First-principles data

perovskite YGaO₃ (Pnma) by r2SCAN → m_h* (Fröhlich model) 3.1 mₑ, Fröhlich effective mass for electrons 0.48 mₑ
Y₂HfS₅ (Pnma) by r2SCAN → m_h* (Fröhlich model) 0.62 mₑ, Fröhlich effective mass for electrons 0.72 mₑ
MgB₉N (R3̄m) by r2SCAN → m_h* (Fröhlich model) 1.3 mₑ, Fröhlich effective mass for electrons 0.44 mₑ
Sc₆WO₁₂ (R3̄) by r2SCAN → m_h* (Fröhlich model) 2.0 mₑ, Fröhlich effective mass for electrons 7.5 mₑ
rocksalt CaS (Fm3̄m) by r2SCAN → m_h* (Fröhlich model) 0.73 mₑ, Fröhlich effective mass for electrons 0.47 mₑ
CuBe₂GaSe₄ (I4̄2m) by r2SCAN → m_h* (Fröhlich model) 0.69 mₑ, Fröhlich effective mass for electrons 0.46 mₑ
SrZnAsO (P3̄m1) by r2SCAN → m_h* (Fröhlich model) 0.61 mₑ, Fröhlich effective mass for electrons 0.20 mₑ
Ba₂ZnTeO₆ (Fm3̄m) by r2SCAN → m_h* (Fröhlich model) 2.1 mₑ, Fröhlich effective mass for electrons 0.24 mₑ